Calculations on trigonal AlGa2PAs2 (P3m1) with mBJ yield a hole mass (harmonic mean over directions) of 0.236 m_e.
Calculations on orthorhombic AuYCaTe3 (Cmcm) with r2SCAN+rVV10 yield a mean Bader charge (Ca) of 1.49 e, a mean Bader charge (Y) of 1.86 e, a mean Bader charge (Au) of -0.50 e and a mean Bader charge (Te) of -0.95 e.